{"compound": "tetragonal PTO", "method": "DFT-LDA", "unit cell volume (5 atoms) [Å³]": 60.59}
{"compound": "rhombohedral IrLiSe2", "space_group": "R-3m", "method": "DFT-LDA", "unit cell volume (hexagonal axes, Z = 3) [Å³]": 210.7}
{"compound": "CrN", "space_group": "I4/mmm", "method": "r2SCAN meta-GGA", "unit-cell volume (Z = 2) [Å³]": 35.99}
{"compound": "tetragonal PtPd4Mg5", "space_group": "P4/mmm", "method": "MACE-MPA-0 (machine-learned potential)", "remark": "doubtful: it relaxed to a cell whose proportions differ from the given one's by over 8%", "unit cell volume [Å³]": 160.1, "number of atoms in the cell": 10, "volume per atom [Å³]": 16.01}
{"compound": "orthorhombic Ca3BaO4", "space_group": "Cmmm", "method": "rigid-ion Morse (force field)", "cell volume V [Å³]": 243.9, "number of atoms in the cell": 16}
{"compound": "triclinic Pb2V2O11Se2", "space_group": "P-1", "method": "DFT-LDA", "volume of the unit cell [Å³]": 447.4, "number of atoms in the cell": 34}
{"compound": "monoclinic ThPr2Cs2Te6", "space_group": "C2/m", "method": "r2SCAN+rVV10", "unit cell volume [Å³]": 983.0, "number of formula units Z": 2}
{"compound": "trigonal In3GaAs2Sb2", "space_group": "P3m1", "method": "r2SCAN meta-GGA", "volume of the unit cell (8 atoms) [Å³]": 242.4, "volume per atom [Å³]": 30.30}